First-principles data

Ba4GaO (space group P21/m, #11) by r2SCAN => volume of the unit cell 498.2 Å³, number of formula units Z 2
Ti2Ru3AgAl2 (space group P4/mmm) by HSE06 => volume of the unit cell 115.0 Å³, number of atoms in the cell 8
Ti3O4 (space group Pnma) by r2SCAN => volume of the unit cell (Z = 4) 257.9 Å³
CrMnPt6 (space group P-6m2) by r2SCAN => volume of the unit cell (8 atoms) 119.9 Å³, volume per atom 14.99 Å³
VO2 (space group Pbcn) by r2SCAN => volume of the unit cell 116.3 Å³, number of atoms in the cell 12
Au5SbS4 (space group P-1, #2) by r2SCAN+rVV10 => volume of the unit cell 457.4 Å³, number of atoms in the cell 20
WNi2Ir (space group Cmcm) by r2SCAN => volume of the unit cell (Z = 4) 202.4 Å³, volume per atom 12.65 Å³
Rb2LiCrI6 (space group P-3m1, #164) by PBEsol => volume of the unit cell (10 atoms) 369.7 Å³
TaNbO5 (space group Pm, #6) by MACE-MPA-0 (machine-learned potential) (remark: doubtful) => volume of the unit cell (7 atoms) 100.4 Å³
Li2Be2CS (space group P4mm, #99) by LDA => volume of the unit cell (Z = 1) 59.24 Å³
Na2Cs (space group P63/mmc) by PBEsol => volume of the unit cell 647.1 Å³, number of formula units Z 4
zinc-blende ZnS (space group F-43m) by PW91 => volume of the unit cell (Z = 4) 161.4 Å³
monoclinic argentic oxide by r2SCAN => volume of the unit cell (8 atoms) 108.1 Å³
Al2SeS2 (space group Cc, #9) by r2SCAN => volume of the unit cell 460.9 Å³, number of atoms in the cell 20
VSiC2 (space group P3m1, #156) by PET-OMat-S (machine-learned potential) => volume of the unit cell 132.9 Å³, number of atoms in the cell 12, volume per atom 11.07 Å³
RbKNaSb (space group P63mc, #186) by HSE06 => volume of the unit cell (Z = 2) 318.8 Å³, volume per atom 39.85 Å³